Calculated properties

DFT-r2SCAN run on Mn2RuAl3 (Pmma) finished: crystal density = 5.97 g/cm^3, E_compound − E_competing phases = 31 meV per atom, cohesive energy Ec = 4.39 eV per atom, DOS at the Fermi level = 0.41 per eV per atom
DFT-r2SCAN run on orthorhombic Dy2PtSi3 (Fmmm, #69) finished: crystal density = 8.65 g/cm^3, E_compound − E_competing phases = -94 meV per atom, DOS at the Fermi level = 0.42 per eV per atom
r²SCAN+rVV10 run on non-crystalline Ga0.4In0.32Zn0.28Ox (remark: a learned potential made the glass) finished: mass per unit volume = 5.827 g/cm^3, modulus of elasticity = 105.364 GPa, average coordination number of the cations = 4.768, mean nearest-neighbour bond distance = 2.008 Å, formation energy = -1.808 eV per atom
DFT-PBEsol run on monoclinic UCd2P2O10 (C2/m, #12) finished: crystal density = 5.305 g/cm^3, mean nearest-neighbour distance = 1.702 Å, a = 14.34 Å, b = 5.964 Å, length of lattice vector c = 5.374 Å, mean bond length between the Cd site and its 4 nearest neighbours = 2.229 Å
r²SCAN+rVV10 run on non-crystalline silicon aluminum oxynitride (Al/(Si+Al) = 0.36, N/(N+O) = 0.1) (remark: a learned potential made the glass) finished: mass per unit volume = 2.591 g/cm^3, modulus of elasticity = 104.137 GPa, average coordination number of the cations = 4.060, mean nearest-neighbour bond distance = 1.693 Å, formation energy = -2.786 eV per atom
DFT-r2SCAN run on tetragonal Bi2CuO4 (P4/ncc, #130) finished: crystal density = 8.58 g/cm^3, E_compound − E_competing phases = -25 meV per atom, cohesive energy Ec = 3.99 eV per atom; vs lab value: density = 8.56 g/cm³
a learned potential run on non-crystalline Al0.37Mg0.3Ta0.21Si0.12O1.62 finished: density (d) = 4.284 g/cm^3, atomic density = 79.924 atoms/nm³, average coordination number of the cations = 4.784
DFT-HSE06 run on tetragonal KBrF (I4/mmm, #139) finished: crystal density = 3.100 g/cm^3, mean nearest-neighbour distance = 2.494 Å, a = 3.883 Å, length of lattice vector c = 19.61 Å, mean bond length at the K site for 5-fold coordination = 2.728 Å
DFT-r2SCAN run on monoclinic Cu2TlAlSe4 (C2, #5) finished: crystal density = 5.933 g/cm^3, mean nearest-neighbour distance = 2.451 Å
r²SCAN+rVV10 run on monoclinic SrReN3 (P21/c, #14) finished: crystal density = 6.62 g/cm^3, E_compound − E_competing phases = 46 meV per atom, cohesive energy Ec = 5.56 eV per atom
DFT-r2SCAN run on hexagonal CeCuSn (P63/mmc, #194) finished: crystal density = 7.30 g/cm^3
DFT-r2SCAN run on monoclinic Co8Ge3As5 (Pm, #6) finished: crystal density = 8.51 g/cm^3, E_compound − E_competing phases = 0 meV per atom, DOS at the Fermi level = 0.21 per eV per atom